PET-OMAD-S (machine-learned potential) predicts that Ga5Sn (space group #65) has a Voigt–Reuss–Hill shear modulus of 3.90 GPa, a Young's modulus (Voigt–Reuss–Hill average) of 11.41 GPa, a ν_VRH of 0.464, a vL (polycrystal) of 2.931 km s⁻¹, a S-wave velocity of the polycrystalline material of 0.764 km s⁻¹ and a ΘD (elastic) of 96.67 K.
r2SCAN+rVV10 predicts that InGa2N3 (space group Cmc21) has a ΔHf of -0.52 eV/atom.
r2SCAN+rVV10 predicts that Ir(SH)Se (space group #156) has an electron effective mass m* of 0.55 m_0.
HSE06 predicts that MgNi2O4 (space group #8) has a largest magnitude of the magnetisation integrated over one Ni-centred atomic sphere of 1.70 Bohr magnetons and a largest magnitude of the magnetisation integrated over one O-centred atomic sphere of 0.17 Bohr magnetons.
PBEsol predicts that W2BC2 (space group Imm2) has a density of electronic states g(E) within roughly 0.4 eV on either side of the Fermi level of 0.412 states/eV per atom.
r2SCAN+rVV10 gives RbNiThS3 (space group #63) a principal EFG component Vzz at the Rb site of -1.38 ×10²¹ V/m², a ηQ(Rb) of 0.97, a magnitude of the Rb quadrupole coupling constant of 4.45 MHz, a highest Rb NQR frequency of 2.55 MHz, a principal EFG component Vzz at the Ni site of -17.2 ×10²¹ V/m² and a ηQ(Ni) of 0.89.
HISS predicts that Ti7Ru (space group #139) has a calculated energy band gap of 0.00 eV.
AMSET without the carriers' screening of phonons (r2SCAN's bands fitted to HSE06's, with spin-orbit coupling) gives BeCdSn2P4 (space group #82) a Fröhlich scattering fraction for holes in the impurity-free crystal at 600 K of 92 %, a best-to-worst-axis S²σ ratio at 600 K from AMSET, at the hole concentration that maximises the best-axis S²σ of 1.1, a (S²σ)_max for hole doping along the highest-PF axis (AMSET, T = 600 K) of 38.8 μW/(cm K²), a σ (p = 10¹⁹ cm⁻³, 600 K, AMSET) of 92 S/cm and a μh (p = 10¹⁹ cm⁻³, 600 K, AMSET) of 57 cm2/V·s.
CAM-B3LYP gives Cu3PS4 (space group #31) (on the r2SCAN structure) a calculated energy band gap of 5.10 eV.
r2SCAN gives BaMgF4 (space group #36) a √⟨u²⟩ per Cartesian component for Ba at 0 K of 0.040 angstrom, a √⟨u²⟩ per Cartesian component for Mg at 0 K of 0.050 angstrom and a √⟨u²⟩ per Cartesian component for F at 0 K of 0.066 angstrom.
r2SCAN gives HoB4 (space group #127) a stiffness matrix element C11 of 472 GPa, a stiffness matrix element C12 of 80.4 GPa, a stiffness matrix element C13 of 31.2 GPa, a stiffness matrix element C33 of 462 GPa, a stiffness matrix element C44 of 109 GPa and a stiffness matrix element C66 of 136 GPa.
r2SCAN gives Sr2CoCu (space group R3m) (remark: doubtful: the cell isn't fully relaxed) a ΔHf of 0.16 eV/atom.